## Rh3CoGa4 (P4/mmm)
PBEsol+DMFT results
electronic specific-heat coefficient γ: 10.864 mJ/(mol K²)

## SmCo2Ge2 (I4/mmm)
PBEsol+DMFT results
electronic specific-heat coefficient γ: 9.115 mJ/(mol K²)

## monoclinic C2FeP2Ru3Sc2 (No. 8), -1.6% isotropic strain within the (100) plane
PBEsol+DMFT results
electronic specific-heat coefficient γ: 10.90 mJ/(mol K²)

## orthorhombic Al2GeMn (No. 63), +3% isotropic strain within the (010) plane
PBEsol+DMFT results
electronic specific-heat coefficient γ: 5.892 mJ/(mol K²)